Computed values

Task: estimate the DFT (r2SCAN) result for Zn4AuPt (C2/m, monoclinic).
Answer: optical absorption per unit volume of a small spherical particle in water between 400 and 700 nm 21 μm²/μm³ and optical absorption per unit volume of a small spherical particle in water between 700 and 1350 nm 2.7 μm²/μm³

Task: estimate the DFT (r2SCAN) result for Pd2Ge (P4/nmm).
Answer: optical absorption per unit volume of a small spherical particle in water between 400 and 700 nm 16 μm²/μm³ and optical absorption per unit volume of a small spherical particle in water between 700 and 1350 nm 3.9 μm²/μm³

Q: What does DFT (r2SCAN) give for CaRh2B2 (Fddd)?
A: The optical absorption per unit volume of a small spherical particle in water between 400 and 700 nm is 15 μm²/μm³ and the optical absorption per unit volume of a small spherical particle in water between 700 and 1350 nm is 5.7 μm²/μm³.

Q: What does DFT (r2SCAN) give for Ta2RuPt (C2/m)?
A: The optical absorption per unit volume of a small spherical particle in water between 400 and 700 nm is 11 μm²/μm³ and the optical absorption per unit volume of a small spherical particle in water between 700 and 1350 nm is 4.1 μm²/μm³.

Task: estimate the r²SCAN+rVV10 result for La4BCl4 (C2/m, monoclinic).
Answer: optical absorption per unit volume of a small spherical particle in water between 400 and 700 nm 26 μm²/μm³ and optical absorption per unit volume of a small spherical particle in water between 700 and 1350 nm 14 μm²/μm³

Task: estimate the DFT (r2SCAN) result for Au2LaSi (Cmcm, orthorhombic).
Answer: optical absorption per unit volume of a small spherical particle in water between 400 and 700 nm 15 μm²/μm³ and optical absorption per unit volume of a small spherical particle in water between 700 and 1350 nm 6.0 μm²/μm³

Q: What does r²SCAN+U give for RhNiO4 (Cmmm, orthorhombic)?
A: The optical absorption per unit volume of a small spherical particle in water between 400 and 700 nm is 26 μm²/μm³ and the optical absorption per unit volume of a small spherical particle in water between 700 and 1350 nm is 8.0 μm²/μm³.

Q: What does DFT (r2SCAN) give for ScZrAu2Ga2 (P-6m2)?
A: The optical absorption per unit volume of a small spherical particle in water between 400 and 700 nm is 13 μm²/μm³ and the optical absorption per unit volume of a small spherical particle in water between 700 and 1350 nm is 5.3 μm²/μm³.

Task: estimate the DFT (r2SCAN) result for Zn2Rh2Mg (C2/m, monoclinic).
Answer: optical absorption per unit volume of a small spherical particle in water between 400 and 700 nm 19 μm²/μm³ and optical absorption per unit volume of a small spherical particle in water between 700 and 1350 nm 5.3 μm²/μm³

Task: estimate the DFT (r2SCAN) result for AlPdIrSc (F-43m, cubic).
Answer: optical absorption per unit volume of a small spherical particle in water between 400 and 700 nm 22 μm²/μm³ and optical absorption per unit volume of a small spherical particle in water between 700 and 1350 nm 6.2 μm²/μm³

Task: estimate the r²SCAN+rVV10 result for Ni2NbTe2Se (P21/m, monoclinic).
Answer: optical absorption per unit volume of a small spherical particle in water between 400 and 700 nm 12 μm²/μm³ and optical absorption per unit volume of a small spherical particle in water between 700 and 1350 nm 4.0 μm²/μm³

Task: estimate the DFT (r2SCAN) result for La2Mg16Al (R3m).
Answer: optical absorption per unit volume of a small spherical particle in water between 400 and 700 nm 12 μm²/μm³ and optical absorption per unit volume of a small spherical particle in water between 700 and 1350 nm 2.6 μm²/μm³

Q: What does DFT (r2SCAN) give for Sc6Ru5Sn (Immm)?
A: The optical absorption per unit volume of a small spherical particle in water between 400 and 700 nm is 15 μm²/μm³ and the optical absorption per unit volume of a small spherical particle in water between 700 and 1350 nm is 6.2 μm²/μm³.

Q: What does DFT (r2SCAN) give for GaZn2Sr2 (C2/c, monoclinic)?
A: The optical absorption per unit volume of a small spherical particle in water between 400 and 700 nm is 25 μm²/μm³ and the optical absorption per unit volume of a small spherical particle in water between 700 and 1350 nm is 4.6 μm²/μm³.

Task: estimate the DFT (r2SCAN) result for CuCaSi (P-6m2, hexagonal).
Answer: optical absorption per unit volume of a small spherical particle in water between 400 and 700 nm 36 μm²/μm³ and optical absorption per unit volume of a small spherical particle in water between 700 and 1350 nm 7.9 μm²/μm³

Q: What does DFT (r2SCAN) give for Ni4YSi (Cmmm, orthorhombic)?
A: The optical absorption per unit volume of a small spherical particle in water between 400 and 700 nm is 22 μm²/μm³ and the optical absorption per unit volume of a small spherical particle in water between 700 and 1350 nm is 4.3 μm²/μm³.

Q: What does DFT (r2SCAN) give for Ag2TeO4 (Pbam, orthorhombic)?
A: The optical absorption per unit volume of a small spherical particle in water between 400 and 700 nm is 5.3 μm²/μm³ and the optical absorption per unit volume of a small spherical particle in water between 700 and 1350 nm is 2.7 μm²/μm³.

Task: estimate the DFT (r2SCAN) result for Ir6YGe3Si (P-6m2, hexagonal).
Answer: optical absorption per unit volume of a small spherical particle in water between 400 and 700 nm 11 μm²/μm³ and optical absorption per unit volume of a small spherical particle in water between 700 and 1350 nm 4.8 μm²/μm³

Task: estimate the r²SCAN+rVV10 result for Sr2PtCu (R3m).
Answer: optical absorption per unit volume of a small spherical particle in water between 400 and 700 nm 30 μm²/μm³ and optical absorption per unit volume of a small spherical particle in water between 700 and 1350 nm 11 μm²/μm³

Q: What does DFT (r2SCAN) give for LaAgIn (P-6m2)?
A: The optical absorption per unit volume of a small spherical particle in water between 400 and 700 nm is 22 μm²/μm³ and the optical absorption per unit volume of a small spherical particle in water between 700 and 1350 nm is 5.5 μm²/μm³.

Task: estimate the DFT (r2SCAN) result for Ta4Cu3 (P6/mmm).
Answer: optical absorption per unit volume of a small spherical particle in water between 400 and 700 nm 14 μm²/μm³ and optical absorption per unit volume of a small spherical particle in water between 700 and 1350 nm 4.1 μm²/μm³

Q: What does DFT (r2SCAN) give for Zn4Rh2Ba3 (C2/m, monoclinic)?
A: The optical absorption per unit volume of a small spherical particle in water between 400 and 700 nm is 22 μm²/μm³ and the optical absorption per unit volume of a small spherical particle in water between 700 and 1350 nm is 6.3 μm²/μm³.

Task: estimate the DFT (r2SCAN) result for CuYGe2 (P21/m, monoclinic).
Answer: optical absorption per unit volume of a small spherical particle in water between 400 and 700 nm 12 μm²/μm³ and optical absorption per unit volume of a small spherical particle in water between 700 and 1350 nm 3.9 μm²/μm³

Task: estimate the DFT (r2SCAN) result for Ni20Sc3B6 (Fm-3m, cubic).
Answer: optical absorption per unit volume of a small spherical particle in water between 400 and 700 nm 15 μm²/μm³ and optical absorption per unit volume of a small spherical particle in water between 700 and 1350 nm 4.8 μm²/μm³